formula	space group	system	theory	result
Ta2HfSb	Cmcm	-	r2SCAN meta-GGA	reflectance (450 nm) 45 %; reflectance (550 nm) 48 %; reflectance (633 nm) 52 %; reflectance (650 nm) 53 %
P63mc BeO(11-20) on P3221 SiO2(01-11)	-	-	r2SCAN+rVV10	work of separation 0.91 J/m²; shortest distance across 1.48 Å; interface dipole -0.97 eV
Bi2SnPd7As2	I4/mmm	-	r2SCAN meta-GGA	reflectance (450 nm) 63 %; reflectance (550 nm) 69 %; reflectance (633 nm) 71 %; reflectance (650 nm) 70 %
ordered Sn0.125Si0.875	Pmm2	-	PET-OMAD-S (machine-learned potential)	bulk modulus 79 GPa
TiHf2Mg3N6	C2/m	-	r2SCAN meta-GGA	electron mass (along b) 0.33 m_e; electron mass (at 3° from c) 0.43 m_e; electron mass (at 3° from the normal to the bc plane) 1.4 m_e
GePbCSn	P-4m2	-	r2SCAN meta-GGA	lowest optical phonon at the zone centre (negative if imaginary) 36.16 cm⁻¹
Zn3Se2Te	Imm2	-	DFT (PBEsol)	lowest optical phonon at the zone centre (negative if imaginary) 57.53 cm⁻¹
Y4BaSi5O17	P21/m	interstitial H atom (H_i)	HSE06 hybrid DFT	transition level above valence band (+1/-1) 4.41 eV; transition level below conduction band (+1/-1) 2.23 eV
Be2TlCsF8	C2/m	-	HSE06 hybrid DFT	calculated band gap 5.36 eV
BaAg2SiTe2Se2	C2	-	r2SCAN+rVV10	distance to the next valence band 1.54 eV
TaAu4	I4/mmm	-	DFT (PBEsol)	energy of formation -0.08 eV/atom
VPu3Li3S8	R-3m	-	r2SCAN meta-GGA	spin polarisation of current 100 %